Simulation summary

| formula | symmetry | case | theory | remark | result |
|---|---|---|---|---|---|
| Cd2ZnTe2Se | Cmc2_1 | conduction-band electrons | HSE06 + SOC | - | highest power factor normalised by the relaxation time at room temperature 1.3 ×10¹⁰ W/(m K² s); highest power factor normalised by the relaxation time at 600 K 3.6 ×10¹⁰ W/(m K² s); highest power factor normalised by the relaxation time at 900 K 6.5 ×10¹⁰ W/(m K² s) |
| CuPt-type In0.5Ga0.5As | - | conduction-band electrons | r2SCAN + SOC | The undoped crystal's own electrons and holes change the coefficient by 10 μV/K or more up to 10¹⁸ per cm³ at 600 K and up to 10¹⁹ at 900 K, and the second set's often at heavier doping and lower temperature too. Those values hang on the gap, and on giving electrons and holes the same relaxation time. r2SCAN usually makes a gap too narrow. HSE06 gives these bands a gap of 0.38 eV | maximum power factor per unit relaxation time (PF/τ) for Seebeck magnitudes ≥ 100 μV/K at room temperature 0.55 ×10¹⁰ W/(m K² s); maximum power factor per unit relaxation time (PF/τ) for Seebeck magnitudes ≥ 100 μV/K at 600 K 1.8 ×10¹⁰ W/(m K² s); maximum power factor per unit relaxation time (PF/τ) for Seebeck magnitudes ≥ 100 μV/K at 900 K 5.0 ×10¹⁰ W/(m K² s) |
| CaAs | P-62m | p-type transport | r2SCAN + SOC | The undoped crystal's own electrons and holes change the coefficient by 10 μV/K or more up to 10¹⁹ per cm³ at 300 K, up to 10²⁰ at 600 K and up to 10²⁰ at 900 K, and the second set's often at heavier doping and lower temperature too. Those values, of which some even have their sign reversed, hang on the gap, and on giving electrons and holes the same relaxation time. r2SCAN can close a real gap. HSE06 gives these bands a gap of 0.27 eV | maximum power factor per unit relaxation time (PF/τ) for Seebeck magnitudes ≥ 100 μV/K at 600 K 11 ×10¹⁰ W/(m K² s); maximum power factor per unit relaxation time (PF/τ) for Seebeck magnitudes ≥ 100 μV/K at 900 K 21 ×10¹⁰ W/(m K² s) |
| YPSe2S2 | P-1 | electrons | HSE06 + SOC | - | highest power factor normalised by the relaxation time at room temperature 8.6 ×10¹⁰ W/(m K² s); highest power factor normalised by the relaxation time at 600 K 19 ×10¹⁰ W/(m K² s); highest power factor normalised by the relaxation time at 900 K 28 ×10¹⁰ W/(m K² s) |
| AsS2 | C2 | p-type transport | r2SCAN + SOC | - | highest power factor normalised by the relaxation time at room temperature 13 ×10¹⁰ W/(m K² s); highest power factor normalised by the relaxation time at 600 K 36 ×10¹⁰ W/(m K² s); highest power factor normalised by the relaxation time at 900 K 54 ×10¹⁰ W/(m K² s) |
| MgZn2As2 | P-3m1 | p-type transport | r2SCAN + SOC | The undoped crystal's own electrons and holes change the coefficient by 10 μV/K or more up to 10¹⁹ per cm³ at 600 K and up to 10²⁰ at 900 K, and the second set's often at heavier doping and lower temperature too. Those values, of which some even have their sign reversed, hang on the gap, and on giving electrons and holes the same relaxation time. r2SCAN usually makes a gap too narrow. HSE06 gives these bands a gap of 0.58 eV | maximum power factor per unit relaxation time (PF/τ) for Seebeck magnitudes ≥ 100 μV/K at room temperature 5.7 ×10¹⁰ W/(m K² s); maximum power factor per unit relaxation time (PF/τ) for Seebeck magnitudes ≥ 100 μV/K at 600 K 21 ×10¹⁰ W/(m K² s) |
| AlSiSe | R-3m | p-type transport | r2SCAN + SOC | - | highest power factor normalised by the relaxation time at room temperature 7.0 ×10¹⁰ W/(m K² s); highest power factor normalised by the relaxation time at 600 K 21 ×10¹⁰ W/(m K² s); highest power factor normalised by the relaxation time at 900 K 37 ×10¹⁰ W/(m K² s) |
| beta-Hf2O(PO4)2 | - | conduction-band electrons | HSE06 + SOC | - | highest power factor normalised by the relaxation time at room temperature 19 ×10¹⁰ W/(m K² s); highest power factor normalised by the relaxation time at 600 K 28 ×10¹⁰ W/(m K² s); highest power factor normalised by the relaxation time at 900 K 28 ×10¹⁰ W/(m K² s) |
| monoclinic LaS2 | - | p-type transport | r2SCAN + SOC | The undoped crystal's own electrons and holes change the coefficient by 10 μV/K or more up to 10¹⁸ per cm³ at 900 K, and the second set's often at heavier doping and lower temperature too. Those values hang on the gap, and on giving electrons and holes the same relaxation time. r2SCAN usually makes a gap too narrow. HSE06 gives these bands a gap of 1.33 eV | highest power factor normalised by the relaxation time at room temperature 20 ×10¹⁰ W/(m K² s); highest power factor normalised by the relaxation time at 600 K 39 ×10¹⁰ W/(m K² s); highest power factor normalised by the relaxation time at 900 K 53 ×10¹⁰ W/(m K² s) |
| SrGa4O7 | Pmn2_1 | conduction-band electrons | HSE06 + SOC | - | highest power factor normalised by the relaxation time at room temperature 2.5 ×10¹⁰ W/(m K² s); highest power factor normalised by the relaxation time at 600 K 7.0 ×10¹⁰ W/(m K² s); highest power factor normalised by the relaxation time at 900 K 13 ×10¹⁰ W/(m K² s) |
| La3SbO7 | Cmcm | electrons | r2SCAN + SOC | - | highest power factor normalised by the relaxation time at room temperature 3.2 ×10¹⁰ W/(m K² s); highest power factor normalised by the relaxation time at 600 K 8.7 ×10¹⁰ W/(m K² s); highest power factor normalised by the relaxation time at 900 K 15 ×10¹⁰ W/(m K² s) |
| ZrW2O8 | P-3m1 | conduction-band electrons | HSE06 + SOC | - | maximum power factor per unit relaxation time (PF/τ) for Seebeck magnitudes ≥ 100 μV/K at room temperature 8.5 ×10¹⁰ W/(m K² s) |